Simulation summary

The (010) surface of In4AlP2As3 (Cm) (8.4 Å film) was studied in hybrid DFT (HSE06), where its CBM depth below vacuum equals 3.72 eV.

Within DFT (r2SCAN), monoclinic NaTlMgTiNbTe5 (Pm, monoclinic) (remark: the magnetic order is undecided) is found to have a magnetization M of 0.11 μ_B/atom.

Within DFT (r2SCAN), YAlSi (P63/mmc) is found to have a density of 3.97 g/cm³, an energy relative to competing phases of 18 meV atom⁻¹, a cohesive energy of the solid of 4.78 eV per atom and a DOS(EF) of 0.15 per eV per atom.

Within r2SCAN+rVV10, amorphous In69Sn19W7Mg5 oxide (remark: a learned potential made the glass) is found to have a Cahill-Pohl minimum thermal conductivity at 300 K of 0.86 W m-1 K-1, a high-temperature amorphous limit of thermal conductivity (Cahill–Pohl) of 0.95 W m-1 K-1, a longitudinal sound velocity vl of 4.80 km/s and a transverse sound velocity of 2.40 km/s.

Within DFT (r2SCAN), monoclinic FeAl2Ge (P2_1/c, monoclinic) is found to have an E_form of -0.06 eV per atom.

tetragonal Mg2InTaN4 (I-42m, tetragonal) was studied in DFT (r2SCAN) (remark: without LO-TO splitting), where its maximum zone-center phonon frequency (no LO-TO splitting) equals 817 cm-1.

Within DFT (r2SCAN), LaIr3Cu2 (P6/mmm) is found to have a d ln M/d ln V of 5.71 and a K of 192 GPa.

tetragonal SrCuAs2 (P4/nmm, tetragonal) was studied in DFT (r2SCAN), where its absorption cross section per unit volume of a small sphere in water from 400 to 700 nm equals 30 μm²/μm³ and its absorption cross section per unit volume of a small sphere in water from 700 to 1350 nm equals 2.2 μm²/μm³.

Within hybrid DFT (HSE06), Ta2VO6 (P42/mnm) is found to have a calculated Eg^dir of 1.63 eV, a density of 8.11 g/cm³ and an energy relative to competing phases of -45 meV atom⁻¹.

K4AuBr2Cl (P2/m) was studied in MN12-SX, where its calculated band gap equals 3.55 eV.

monoclinic Mn2Fe2OsF15 (P2_1/c, monoclinic) was studied in r2SCAN+U, where its E_form equals -2.53 eV per atom.

orthorhombic YAg5Zn7 (Imm2, orthorhombic) was studied in DFT (r2SCAN), where its R(450 nm) equals 55 %, its R(550 nm) equals 72 %, its R(633 nm) equals 80 % and its R(650 nm) equals 81 %.

orthorhombic K2NbO2F3 (Pnma, orthorhombic) was studied in DFT (r2SCAN), where its electron effective mass m* equals 1.50 mₑ.

orthorhombic HfSi2GeO8 (Cmm2, orthorhombic) was studied in optPBE-vdW, where its hole effective mass mh* harmonically averaged over directions equals 1.770 mₑ.

rhombohedral Mg4ZnGa2 (R-3m, rhombohedral) was studied in DFT (r2SCAN), where its Mg–Ga nearest-neighbor distance equals 2.78 angstrom and its Mg–Zn nearest-neighbor distance equals 2.84 angstrom.

Within r2SCAN+rVV10, RbTbS2(0001) [R-3m] deposited on SrCaGe(001) [Pnma] is found to have a work of separation W_sep of 0.60 J/m^2, a shortest film–substrate distance of 2.85 angstrom and an interface dipole potential step ΔV of -3.39 eV.

tetragonal Ca2Rh5ZnP2 (P4/mbm, tetragonal) was studied in DFT (r2SCAN), where its absorption cross section per unit volume of a small sphere in water from 400 to 700 nm equals 19 μm²/μm³ and its absorption cross section per unit volume of a small sphere in water from 700 to 1350 nm equals 5.3 μm²/μm³.

A V_O center in monoclinic mercury(II) hydroxide nitrate (P2_1/c, monoclinic) (defect on 4e at 0.44, 0.2, 0.5, at the chemical potentials of the phases the host would decompose to) was studied in r2SCAN+rVV10 with HSE06 band edges (remark: further charges may be stable), where its defect formation enthalpy with the Fermi energy at midgap equals 1.22 eV.

rhombohedral Sc8C4O (R-3m, rhombohedral) was studied in DFT (r2SCAN), where its resistivity–mean free path product along the worst axis equals 145 ×10⁻¹⁶ Ω m².

Within DFT (r2SCAN), PrY3S6 (P21/m) (at 600 K) is found to have a lattice thermal conductivity along the a axis within a single 100 nm grain of 1.1 W m-1 K-1, an intragrain lattice thermal conductivity along b for a grain size of 100 nm of 2.0 W m-1 K-1 and a c-axis lattice thermal conductivity of a single 100 nm grain of 1.4 W m-1 K-1.

Within r2SCAN+U+rVV10, triclinic NaFe2Br8 (P-1, triclinic) is found to have a 3d orbital population per Fe atom (occupied states) of 5.9, a mean energy of the filled iron 3d states measured from the valence band edge of -5.38 eV, a 4p orbital population per Br atom (occupied states) of 5.4 and a mean energy of the filled bromine 4p states measured from the valence band edge of -1.48 eV.

The (111) surface of orthorhombic Mg5In3 (Fmmm, orthorhombic) (terminated by a half-occupied layer of Mg over In, Mg and In and, on the other side, terminated by a half-occupied layer of Mg over In, Mg and Mg) was studied in DFT (r2SCAN), where its average surface formation energy equals 0.68 J/m^2 and its mean tensile surface stress τ (in-plane average) equals 1.0 N/m.

Within r2SCAN+rVV10, orthorhombic Ca6P3F (Cmc2_1, orthorhombic) is found to have a spontaneous magnetization of 0.086 T and a DOS spin polarization at EF of 72 %.

rhombohedral Gd2Fe17N3 (R-3m, rhombohedral) was studied in DFT (r2SCAN), where its ωp equals 1.95 eV, its √⟨v_F²⟩ equals 2.14 ×10⁵ m/s, its product of electrical resistivity ρ and carrier mean free path λ equals 31.1 ×10⁻¹⁶ Ω m², its ωp,min equals 1.89 eV, its maximum plasma frequency equals 2.08 eV and its electrical resistivity times electron mean free path (ρ·λ) for transport along the best axis equals 28.9 ×10⁻¹⁶ Ω m².

tetragonal CrAl (P4/nmm, tetragonal) was studied in DFT (r2SCAN), where its reflection dip wavelength λ_dip equals 600 nm and its minimum reflectance of the dip equals 50 %.

A N_Se center in stannite copper cadmium germanium selenide (I-42m, tetragonal) was studied in r2SCAN with HSE06 band edges, where its (-/0) defect level above the top of the valence band equals 0.05 eV and its (-/0) defect level below the bottom of the conduction band equals 0.80 eV.

tetragonal VNiGa2 (P4/mmm, tetragonal) was studied in DFT (PBEsol), where its lowest q = 0 optical phonon frequency ν_opt (minus sign if imaginary) equals 142.3 cm-1, its phonon-limited basal-plane resistivity at 300 K equals 32.51 μΩ cm, its c-axis electron-phonon resistivity at 300 K equals 35.52 μΩ cm, its electron-phonon coupling strength λ equals 0.723 and its mean free path of electrons at 300 K equals 5.384 nm.

Within DFT (r2SCAN), MgAm2(BO3)2 (C2/m) is found to have an Am-projected spin moment magnitude from a calculation with spin-orbit coupling of 6.15 μ_B and a spin contribution to the total magnetic moment with SOC of 13.73 μB per formula unit.

B1 rubidium fluoride was studied in rev-vdW-DF2, where its bulk modulus equals 29 GPa. Measurements on RbF (Fm-3m) find a bulk modulus of 26.2 GPa (NaCl structure, 298 K, adiabatic).

orthorhombic MnAlSi (Pnma, orthorhombic) (temperature: 600 K) was studied in DFT (r2SCAN), where its κL along a equals 11 W m-1 K-1, its κ_lat (b axis) equals 11 W m-1 K-1 and its LTC along the c-axis equals 11 W m-1 K-1.

Within r2SCAN+rVV10, orthorhombic Sn3Bi (Immm, orthorhombic) is found to have a DOS at the Fermi level of 0.47 per eV per atom.

Mg2ScSn (P4/mmm) (at 4 GPa) was studied in DFT (r2SCAN), where its electronic DOS in a window of about ±0.2 eV centered on the Fermi energy equals 0.338 states/eV per atom and its average Fermi velocity equals 6.902 10⁵ m/s.